When Rb$_2$VCl$_3$F (Immm) is calculated with r2SCAN+U+rVV10, the total magnetic moment per formula unit is 0.00 μB.

When Ni2IrSe6 (C2/m) is calculated with r2SCAN+rVV10, the total magnetic moment per formula unit is 0.00 μB.

When NaVS$_2$ (P$\bar{3}$m1) is calculated with PBE (remark: another spin order may be lower), the total magnetic moment per formula unit is 2.0 μB.

We ran r2SCAN+rVV10 on Mn$_4$PdPtNi$_4$ (P4/m) (remark: another spin order may be lower) and found that its total magnetic moment per formula unit is 18.35 μB.

We ran r²SCAN on Ti$_2$Ge$_3$Si (Pmma) and found that its total magnetic moment per formula unit is 0.00 μB.

We ran r²SCAN on LaInSb$_2$ (Pnma) and found that its total magnetic moment per formula unit is 0.00 μB.

We ran r²SCAN on YNiBeSi$_2$ (I$\bar{4}$m2) and found that its total magnetic moment per formula unit is 0.00 μB.

When Sr$_2$CuFeN$_2$ (P4$_2$/mnm) is calculated with r²SCAN, the total magnetic moment per formula unit is 0.00 μB.